DFT results

We ran DFT-r2SCAN on Cr1 Mn1 Rb1 Se2 in Cccm and found that its unit-cell volume is 499.4 Å³ and its number of formula units Z is 4.
When Ga3 In2 N1 Sb4 in R3m is calculated with MACE-MPA-0 (machine-learned potential), the unit-cell volume (hexagonal axes, 30 atoms) is 868.8 Å³.
When MoC in P63mc is calculated with PET-MAD-S 1.6 (machine-learned potential), the unit-cell volume (Z = 4) is 96.13 Å³ and the volume per atom is 12.02 Å³.
We ran DFT-r2SCAN on BaScO(BO3) in P-6 and found that its unit-cell volume (Z = 1) is 96.81 Å³ and its volume per atom is 13.83 Å³.
We ran DFT-r2SCAN on Ga7 Te8 Zn1 in R3m and found that its unit-cell volume (hexagonal axes, Z = 3) is 1478 Å³ and its volume per atom is 30.80 Å³.
When Au4 Ca1 Mg1 O8 in I4̄ is calculated with DFT-r2SCAN, the unit-cell volume (Z = 2) is 345.8 Å³ and the volume per atom is 12.35 Å³.
We ran DFT-r2SCAN on Cd2 Hg1 Te5 Zn2 in R3m and found that its unit-cell volume (hexagonal axes) is 977.5 Å³ and its number of formula units Z is 3.
When Ni1 Pa1 in Cmcm is calculated with DFT-r2SCAN, the unit-cell volume (Z = 4) is 146.1 Å³.
When Ba2 O5 Sc2 in P4/mmm is calculated with DFT-r2SCAN, the unit-cell volume (Z = 1) is 141.2 Å³.
We ran MACE-MPA-0 (machine-learned potential) on Mo1 N2 Ti1 in P4/mmm and found that its unit-cell volume (4 atoms) is 39.16 Å³.
When Ti2TcCo in Fm-3m is calculated with DFT-r2SCAN, the unit-cell volume is 222.6 Å³, the number of atoms in the cell is 16 and the volume per atom is 13.91 Å³.
When vacancy-ordered double perovskite Cs2SnCl6 in Fm-3m is calculated with optB88-vdW, the unit-cell volume (36 atoms) is 1117 Å³.
We ran DFT-PBEsol on h-ScN in P63/mmc and found that its unit-cell volume (Z = 2) is 52.85 Å³.
When Al2 As3 In4 N3 in Pmm2 is calculated with MACE-MPA-0 (machine-learned potential) (remark: doubtful: it relaxed to a cell whose proportions differ from the given one's by over 8%), the unit-cell volume is 233.7 Å³ and the number of formula units Z is 1.
When Br3 Mo1 in Pmmn is calculated with PET-OMat (a learned potential that was trained on PBE), at its own relaxed structure and not DFT's (remark: in space group P6_3/mcm), the unit-cell volume (Z = 4) is 570.4 Å³.
When Co2 Mn3 in C2/c is calculated with MACE-MPA-0 (machine-learned potential), the unit-cell volume (Z = 4) is 211.3 Å³.